Calculated properties

Calculations on α-Sn [Fd-3m] (+2% biaxial strain in the (111) plane) with DFT (PBEsol) yield a calculated band gap of 0.0 eV. When unstrained Sn (α (gray tin), Fd-3m) is measured, the band gap is 0.0 eV (zero-gap).

Calculations on dilute substitutional B on the Ge site (B_Ge) in Cu2Sb-type manganese aluminum germanide with DFT (r2SCAN) yield a heat of solution at saturation of 1.42 eV, a change of volume of -13.2 Å³ per solute atom and a solute moment of -0.2 μB.

Calculations on intermetallic Cu₃Au [Pmmn] with DFT (r2SCAN) yield a mean interband ε2 from 800 to 2500 nm of 15.

With r²SCAN+rVV10, we obtain for Pmn2₁ Ag₃PS₄(100) covered by P4/mmm TiAlN₂(001) [rock salt (100)] a shortest distance across of 2.54 Å and an interface dipole of -3.43 eV.

With r²SCAN+U, we obtain for YFe₂O₄ (yttrium iron oxide) [P1̄] a mean Bader basin volume (Y) of 12.3 Å³, a mean Bader basin volume (Fe) of 9.9 Å³ and a mean Bader basin volume (O) of 14.1 Å³.

Calculations on intermetallic CoPt₂Ni [P2/m] (+1.2% (001) biaxial strain) with hybrid DFT (HSE06) yield a volume of 14 Å³ per atom.

Calculations on CdSnSbAs [Cc] with r²SCAN+rVV10 yield a quadrupole coupling size (Sb) of 327 MHz, a highest NQR line (Sb) of 91.6 MHz, a field gradient Vzz (As) of -14.5 ×10²¹ V/m², a field gradient's asymmetry (As) of 0.78, a quadrupole coupling size (As) of 109 MHz and a highest NQR line (As) of 59.6 MHz.

Calculations on CaU₂O₆ (calcium uranium oxide) [Immm] with r²SCAN+U yield a largest spin moment within a sphere of 0.89 μB.